DFT results

DFT-r2SCAN run on monoclinic TaVB2 in No. 6 finished: cell volume V (4 atoms) = 40.78 Å³
r2SCAN+rVV10 run on tetragonal Rb2MgBr4 in No. 139 finished: cell volume V (Z = 2) = 467.5 Å³
DFT-r2SCAN run on orthorhombic LiGaSi2O6 in No. 28 finished: cell volume V = 260.0 Å³, number of atoms in the cell = 20
MS0 run on AgInSeS in Pm finished: cell volume V = 213.7 Å³, number of formula units Z = 2
DFT-HSE06 run on monoclinic Ag2CdGeTe2S2 in No. 5 finished: cell volume V (16 atoms) = 443.6 Å³
rev-vdW-DF2 run on PbCdSe2 in Cm finished: cell volume V (8 atoms) = 219.8 Å³
HSE06+D3 run on perfluoromethane phase II (remark: doubtful: two programs disagree under rVV10) finished: cell volume V (20 atoms) = 268.4 Å³
DFT-r2SCAN run on rhombohedral AgSbO2 in No. 166 finished: cell volume V (hexagonal axes, 12 atoms) = 185.5 Å³
DFT-PBEsol run on rhombohedral ordered Ga0.5In0.5P0.5As0.5 in No. 160 finished: cell volume V (hexagonal axes, 12 atoms) = 288.7 Å³, volume per atom = 24.06 Å³
DFT-HSE06 run on rhombohedral Ge4SnSSe4 in No. 160 finished: cell volume V (hexagonal axes) = 713.9 Å³, number of formula units Z = 3
SCAN run on WMo in Cmme finished: cell volume V = 124.2 Å³, number of formula units Z = 4, volume per atom = 15.52 Å³
DFT-r2SCAN run on tetragonal InBiNb2O8 in No. 82 finished: cell volume V = 298.6 Å³, number of formula units Z = 2